First-principles data

With rMS-RPBEl, we obtain for Be2SiCN4 (space group I212121) a unit-cell volume (32 atoms) of 244.4 Å³ and a volume per atom of 7.638 Å³.
With SevenNet-l3i5 (machine-learned potential), we obtain for Li2VSe2 (space group P-4m2) a unit-cell volume (Z = 1) of 105.3 Å³.
With GGA-PBEsol, we obtain for pretulite (ScPO4) a unit-cell volume (Z = 4) of 250.9 Å³.
Calculations on TaVW5Re (space group R3m) with r²SCAN yield a unit-cell volume (hexagonal axes, Z = 3) of 374.9 Å³ and a volume per atom of 15.62 Å³.
Calculations on CaCO3 (space group P-1) with MACE-MPA-0 (machine-learned potential) yield a unit-cell volume of 125.7 Å³, a number of formula units Z of 2 and a volume per atom of 12.57 Å³.
Calculations on Sc2Pt7RhIn6 (space group Pm) with r²SCAN yield a unit-cell volume (16 atoms) of 280.5 Å³.
With r²SCAN, we obtain for HgPb2Sn2Te5 (space group Imm2) a unit-cell volume of 649.2 Å³, a number of formula units Z of 2 and a volume per atom of 32.46 Å³.
With r²SCAN, we obtain for crednerite CuMnO2 a unit-cell volume (Z = 2) of 90.16 Å³.
With WC, we obtain for NaFeAs (space group P4/nmm) a unit-cell volume of 103.2 Å³, a number of formula units Z of 2 and a volume per atom of 17.21 Å³.
Calculations on Ag4InGa5 (space group Cm) with SOGGA yield a unit-cell volume of 371.5 Å³ and a number of formula units Z of 2.
With r²SCAN+D4, we obtain for Bi2Ge2Te5 (space group P3m1) a unit-cell volume (Z = 1) of 285.4 Å³ and a volume per atom of 31.71 Å³.
With GGA-PBEsol, we obtain for Ag2Cu3CoSn2 (space group Pm) a unit-cell volume (8 atoms) of 119.5 Å³.
Calculations on BaPdO3 (space group R-3) with r²SCAN yield a unit-cell volume (hexagonal axes, Z = 6) of 463.0 Å³.
Calculations on Ti3Co2Cu (space group P4/mmm) with GGA-PBEsol yield a unit-cell volume of 78.34 Å³ and a number of formula units Z of 1.
Calculations on Y3ZrAs4 (space group Cmmm) with GGA-PBEsol yield a unit-cell volume (Z = 2) of 360.2 Å³ and a volume per atom of 22.51 Å³.
With r²SCAN, we obtain for ScZr3Mn8 (space group Cm) a unit-cell volume of 400.3 Å³ and a number of formula units Z of 2.